Simulation summary

With r2SCAN meta-GGA, we obtain for Sr2RhCuAl4 in Amm2 an average QTAIM charge of Sr of 1.32 e, an average QTAIM charge of Rh of -3.52 e, an average QTAIM charge of Cu of -2.33 e and an average QTAIM charge of Al of 0.80 e.
With r2SCAN meta-GGA, we obtain for Ba2Pt4InAs3 in P-4m2 an average QTAIM charge of Ba of 1.31 e, an average QTAIM charge of Pt of -0.75 e, an average QTAIM charge of In of 0.64 e and an average QTAIM charge of As of -0.09 e.
With r²SCAN+U, we obtain for UNb2O7 in Cmcm an average QTAIM charge of U of 2.73 e, an average QTAIM charge of Nb of 2.86 e and an average QTAIM charge of O of -1.21 e.
With r2SCAN meta-GGA, we obtain for ThOs2 in Fd-3m an average QTAIM charge of Th of 1.63 e and an average QTAIM charge of Os of -0.82 e.